| Crystal | Space group | Method | Remark | Result |
|---|---|---|---|---|
| HfPtHg | P2₁/m, No. 11 | TM | - | cell volume 110.4 Å³; number of atoms in the cell 6 |
| pyrite-type ruthenium diselenide | - | PBE+D3(BJ) | - | volume of the unit cell (Z = 4) 209.1 Å³ |
| ZrTi₃N₄ | R3̄m, No. 166 | PET-MAD-S 1.6 (machine-learned potential) | - | unit cell volume (hexagonal axes, 24 atoms) 244.3 Å³ |
| Ga₂Al₂NP₃ | C2, No. 5 | PET-OMAD-S (machine-learned potential) | - | unit cell volume (16 atoms) 278.6 Å³; volume per atom 17.41 Å³ |
| WAs2 | P-6m2 | HSE | - | volume of the conventional unit cell (3 atoms) 56.44 Å³ |
| MnBi₂S₂Te₂ | R3m, No. 160 | LDA | - | unit cell volume (hexagonal axes) 538.3 Å³; number of atoms in the cell 21; volume per atom 25.63 Å³ |
| Sn₆CuTe₂ | P6̄2m, No. 189 | GGA-PBEsol | - | unit cell volume (Z = 1) 236.1 Å³; volume per atom 26.23 Å³ |
| MgCdTe₂ | P3m1, No. 156 | GGA-PBE | - | conventional cell volume 141.5 Å³; number of formula units Z 1; volume per atom 35.37 Å³ |
| Sr3CuFe2O6 | P4/mmm | PET-OMat-S (machine-learned potential) | - | unit cell volume (Z = 1) 168.8 Å³ |
| NbW2ReS8 | Pmm2 | rev-vdW-DF2 | - | unit cell volume 217.6 Å³; number of atoms in the cell 12 |
| V₇W | I4/mmm, No. 139 | HISS | - | volume of the unit cell (Z = 2) 213.4 Å³ |
| UPdAs₂ | P4/nmm, No. 129 | r²SCAN | doubtful | volume of the unit cell 154.6 Å³; number of atoms in the cell 8 |